Calculations on AgC2N2H4S (space group P-1) with r2SCAN+rVV10 yield a 45 component of the elastic stiffness tensor in Voigt notation of 2.8 GPa, a 46 component of the elastic stiffness tensor in Voigt notation of 1.6 GPa and a 56 component of the elastic stiffness tensor in Voigt notation of 2.9 GPa.
Calculations on Ca2GeB2O7 (space group P-421m) with r²SCAN (remark: signs depend on the cell's orientation) yield an ionic Pockels coefficient r63 of -0.09 pm/V and an ionic Pockels coefficient r41 of -0.06 pm/V.
Calculations on Be2CdZn2S5 (space group R3m) with r²SCAN yield a theoretical energy gap of 2.65 eV.
Calculations on Pb5Se4Te (space group R-3m) (+2% biaxial strain in the (0001) plane) with SevenNet-0 (machine-learned potential) yield a wavenumber of the lowest-lying optical phonon at the Brillouin zone centre (negative if imaginary) of 21.72 cm-1.
With HSEsol, we obtain for the (100) surface of ZrRh2 (space group Pnma) (11.1 Å film) a near-Fermi-level density of states (DOS, window half-width ≈ 0.2 eV) of 0.541 states/eV per atom.
Calculations on RaHg2Po3 (space group Cmcm) with r2SCAN+D4 yield a density ρ of 9.59 g/cm³, a decomposition energy ΔE_d (compound minus competing phases) of 49 meV/atom and a N(E_F) of 0.10 per eV per atom.
With r²SCAN, we obtain for BaMoO4 (space group I41/amd) a formation energy relative to the convex hull of 35 meV/atom, a cohesive energy (E_coh) of 5.90 eV/atom and a density ρ of 4.30 g/cm³. Experimentally, BaMoO4 (scheelite, I41/a) has a density of 4.975 g/cm³.
Calculations on RbFeTaSe3 (space group P21/m) with r²SCAN yield a mean Bader atomic volume of rubidium of 27.6 Å³, a mean Bader atomic volume of iron of 12.8 Å³, a mean Bader atomic volume of tantalum of 14.0 Å³ and a mean Bader atomic volume of selenium of 30.4 Å³.
With r²SCAN, we obtain for TaO2 (space group Pbca) (300 K) a phonon thermal conductivity (κ_ph) of 10 W/mK, an isotope-pure lattice thermal conductivity (LTC) of 10 W/mK, a lattice thermal conductivity including grain-boundary scattering (100 nm grains) of 6.5 W/mK, a thermal diffusivity of the lattice of 3.8 mm²/s, a constant-volume heat capacity of 2.73 MJ/(m³ K) and a heat-capacity-weighted anharmonic phonon linewidth as a percentage of frequency of 1.4.
Calculations on Mg on Cu's site next to a vacancy of Cu in Cu2O (space group Pn-3m) with HSE06 yield a pairing energy (Fermi energy at mid-gap, energy released on pairing) of 2.27 eV.
Calculations on Hf6TiMnPd4 (space group I4mm) with PBEsol (remark: not the ground state) yield a magnetic moment of 0.21 Bohr magnetons per atom.
Calculations on a cubic CoSi2 (111)/rhombohedral MgAl2Se4 (0001) junction with r2SCAN+rVV10 (remark: this method failed a lab check: work of separation) yield a separation work of 0.263 J/m^2.
With HSE06+SOC, we obtain for Sc2Se2S (space group C2/m) an undoped electrical conductivity over relaxation time along the best-conducting direction at 900 K of 0.0014 ×10¹⁸ per Ω m s, a σ_2/τ (undoped, 900 K) of 0.0014 ×10¹⁸ per Ω m s and a σ/τ (no doping, third principal direction, T = 900 K) of 0.0012 ×10¹⁸ per Ω m s.
Calculations on Cs3KTc2O8 (space group C2/m) with r²SCAN yield an effective hole mass parallel to b of 5.0 mₑ, a m_h* (2° from a) of 9.0 mₑ and an effective mass of holes at 2° to the ab-plane normal of 33 mₑ.
Calculations on Y2MgAg6 (space group I4/mmm) with r²SCAN yield a theoretical energy gap of 0.00 eV.
With r²SCAN, we obtain for Eu2BiS4 (space group Pnma) a bulk elastic modulus of 63 GPa.
Calculations on β-PtI2 with r2SCAN+rVV10 yield a bulk elastic modulus of 18 GPa.
Calculations on ScMnCoB2 (space group I-4m2) with r²SCAN yield a ρλ product along the least favorable axis of 26.1 ×10⁻¹⁶ Ω m².
With r2SCAN with HSE06 band edges, we obtain for substitutional carbon on the nitrogen site (C(N)) in ZnAlON (space group Pmc21) (at the chemical potentials of the host's decomposition phases) a charge-state +1 formation energy (E_F at the VB maximum) of 3.59 eV, a charge-state 0 formation energy (E_F at the VB maximum) of 4.46 eV and a charge-state -1 formation energy (E_F at the VB maximum) of 6.30 eV.
With r2SCAN+rVV10, we obtain for AcSbS3 (space group P21/m) an E_form of -1.46 eV/atom.
With r²SCAN, we obtain for Y2Ir5P2 (space group P4/mmm) a plasma energy ħω_p of 3.20 eV, a Fermi-surface rms average of v_F of 4.65 ×10⁵ m/s, a bulk resistivity × electron mean free path of 24.0 ×10⁻¹⁶ Ω m², a lowest Drude plasma frequency of 2.78 eV, a ħω_p (max) of 3.39 eV and a best-axis ρλ of 20.7 ×10⁻¹⁶ Ω m².
With r2SCAN+rVV10 shifted to the HSE06 gap, we obtain for Y3Ag3HfSe8 (space group R-3m) a real part of the refractive index at 589 nm with the electric field perpendicular to c of 3.08 and a refractive index along the c axis at 589 nm of 2.90.
With OFR2, we obtain for KMg4PAs2 (space group P4/mmm) an effective mass of electrons of 0.41 mₑ.
Calculations on HfZrMoCo (space group P4mm) (constrained to the HfZrMoRh lattice) with PBEsol (remark: without LO-TO splitting) yield a highest phonon wavenumber at q = 0 (without LO–TO splitting) of 195 cm-1.